Computed values

r2SCAN+rVV10 predicts that the (210) surface of rock-salt SrSe (Fm-3m) (ending in SrSe over SrSe) has a change in distance of the outermost Sr atoms from the slab midplane on relaxation of -0.13 angstrom and a change in distance of the outermost Se atoms from the slab midplane on relaxation of 0.02 angstrom.

DFT-r2SCAN predicts that Sr2HoRuO6 (P21/c) (at 600 K) has a lattice thermal conductivity κL of 1.8 W/m·K, a phonon thermal conductivity of the isotopically pure crystal of 1.8 W/m·K, a lattice thermal conductivity at a grain size of 100 nm of 1.6 W/m·K, a lattice contribution to the thermal diffusivity of 0.64 mm²/s, a constant-volume heat capacity of 2.88 MJ/(m³ K) and an anharmonic phonon linewidth as a percentage of phonon frequency (weighted by heat capacity) of 6.2.

DFT-HSE06 gives scheelite ZrGeO4 (+1.5% biaxial strain in (001), no Poisson relaxation) a theoretical direct gap Eg,dir of 5.700 eV, an E(ε) − E(0) of 8.622 meV per atom and an average of the two in-plane principal stresses (tension taken as positive) of 8.574 GPa.

DFT-r2SCAN predicts that Nb4 O9 Sr2 Ta1 (No. 123) has a volumetric mass density of 6.98 g/cm³, a signed distance to the hull of all other phases (positive above) of 8 meV per atom, a cohesive energy per atom of 6.75 eV/atom and a density of states at the Fermi energy of 0.14 per eV per atom.

a dielectric-dependent hybrid + spin-orbit coupling gives a SrTiO3/Sr0.5Pb0.5Hf0.75Ti0.25O3 heterostructure, pseudomorphic on KTaO3(001) a valence band offset ΔEv (positive if lower in the second layer) of -0.539 eV, a theoretical bandgap of the first layer of 3.371 eV and a theoretical bandgap of the second layer of 3.700 eV.

DFT-HSE06 gives a substitutional magnesium impurity at the indium site next to the indium vacancy in In1 P1 (remark: Mg_In–v_In(0) can rearrange into a lower defect; the host may rearrange around Mg_In–v_In(0); Mg_In–v_In can rearrange into a lower defect; v_In can rearrange into a lower defect) a pair binding energy (positive means attraction) for EF = Ev + Eg/2 of 1.11 eV.

DFT-r2SCAN predicts that N1 Re3 (No. 187) (remark: metallic, and in good metals electrons carry most of the heat) has a κel at 300 K from the Wiedemann–Franz relation of 51 W/m·K, a Pugh's ductility index (B/G) of 1.88, a compressional wave velocity of 6.05 km/s, a vt of 3.37 km/s, an average acoustic velocity of 3.76 km/s, a Debye temperature of 485 K and a lower limit of lattice thermal conductivity of 1.3 W/m·K.

DFT-r2SCAN gives Ca2Zn15Al2 (R-3m) a Vzz(Ca) of 0.25 ×10²¹ V/m², a calcium electric field gradient (EFG) asymmetry parameter of 0.00, a magnitude of e²qQ/h at the Ca site of 0.243 MHz, a highest NQR transition frequency for Ca of 0.052 MHz, a Vzz(Al) of -1.99 ×10²¹ V/m² and an aluminum electric field gradient (EFG) asymmetry parameter of 0.00.